First-principles data

| Compound | Symmetry | Method | Remark | Result |
|---|---|---|---|---|
| Sr4MgTe5 | I4/mmm | PET-OMat-S (machine-learned potential) | - | unit cell volume (Z = 2) 720.8 Å³; volume per atom 36.04 Å³ |
| LaRu3Si2 | P6/mmm | revTPSS | - | unit cell volume (6 atoms) 98.37 Å³; volume per atom 16.39 Å³ |
| MgTaAg6 | P4/mmm | r2SCAN | - | unit cell volume 140.1 Å³; number of formula units Z 1 |
| YbNi2B2C | I4/mmm | r2SCAN | - | unit cell volume 126.5 Å³; number of atoms in the cell 12 |
| Hf6FeGa2 | P-62m | PET-OMat-S (machine-learned potential) | - | unit cell volume 173.6 Å³; number of formula units Z 1 |
| NbZr2O6 | P-3m1 | r2SCAN | - | unit cell volume (9 atoms) 96.84 Å³; volume per atom 10.76 Å³ |
| K4CdP2 | R-3m | r2SCAN | - | unit cell volume (hexagonal axes) 755.8 Å³; number of atoms in the cell 21 |
| Zr2TiS2Se4 | P3m1 | rVV10 | - | unit cell volume 215.0 Å³; number of formula units Z 1 |
| In2NiAg | F-43m | PET-OMat-S (machine-learned potential) | - | unit cell volume (Z = 4) 297.3 Å³ |
| Ge3BrI5 | P3m1 | optB88-vdW | - | unit cell volume (Z = 1) 328.9 Å³ |
| Cs2La2HfS6 | C2/m | r2SCAN+rVV10 | - | unit cell volume (22 atoms) 706.6 Å³ |
| HgBiO2 | P4mm | PBE+D3(BJ) | - | unit cell volume (Z = 1) 71.74 Å³; volume per atom 17.94 Å³ |
| Ga3NPSb | Imm2 | PET-MAD-S 1.6 (machine-learned potential) | - | unit cell volume (12 atoms) 231.3 Å³; volume per atom 19.27 Å³ |
| Ti5Ru3 | P4/mmm | r2SCAN | - | unit cell volume 119.6 Å³; number of formula units Z 1; volume per atom 14.94 Å³ |
| M'-YTaO4 | - | PBE | - | unit cell volume 150.7 Å³; number of atoms in the cell 12 |
| Zn7S6Te | Imm2 | r2SCAN | - | unit cell volume (Z = 2) 579.6 Å³; volume per atom 20.70 Å³ |
| Ti2TaCo | P4/mmm | PBEsol | - | unit cell volume (4 atoms) 59.06 Å³ |
| ordered Zn0.75Cd0.25Te | P63mc | PBEsol | - | unit cell volume 470.0 Å³; number of atoms in the cell 16 |
| In3Sn10Bi3 | P-62m | r2SCAN+rVV10 | - | unit cell volume 460.8 Å³; number of atoms in the cell 16 |
| Zr2MnIr2NiAl2 | P-4m2 | r2SCAN | - | unit cell volume 120.0 Å³; number of atoms in the cell 8 |
| Co5GeSi4 | P4/m | PET-OMat-S (machine-learned potential) | - | unit cell volume 111.6 Å³; number of formula units Z 1; volume per atom 11.16 Å³ |
| LaB2C2 | I4/mcm | PBEsol | - | unit cell volume 226.7 Å³; number of atoms in the cell 20 |
| SrPd4AlSn2 | R-3m | r2SCAN | - | unit cell volume (hexagonal axes) 482.2 Å³; number of atoms in the cell 24; volume per atom 20.09 Å³ |
| ThGeS | P4/nmm | r2SCAN | - | unit cell volume (6 atoms) 135.7 Å³ |
| InAl2NAs2 | Imm2 | r2SCAN | - | unit cell volume (12 atoms) 236.2 Å³ |
| CaAgAs | P63/mmc | PBE+D3(BJ) | - | unit cell volume (6 atoms) 129.5 Å³ |
| chalcopyrite CuGaSe2 | I-42d | WC | - | unit cell volume (16 atoms) 356.7 Å³; volume per atom 22.29 Å³ |
| As2Te2S | R3m | LDA | - | unit cell volume (hexagonal axes) 357.4 Å³; number of formula units Z 3 |
| Hf7RuO16 | P1 | r2SCAN | - | unit cell volume 267.4 Å³; number of formula units Z 1; volume per atom 11.14 Å³ |
| Sr3Ga3TaSi2O14 | P321 | r2SCANh | - | unit cell volume 301.5 Å³; number of atoms in the cell 23; volume per atom 13.11 Å³ |
| EuGe2VO7 | C2 | r2SCAN+U | - | unit cell volume (22 atoms) 278.1 Å³; volume per atom 12.64 Å³ |
| Sc2NiZnSi2 | Pmm2 | PBEsol | doubtful: it relaxed to a cell whose proportions differ from the given one's by over 8% | unit cell volume 92.00 Å³; number of atoms in the cell 6 |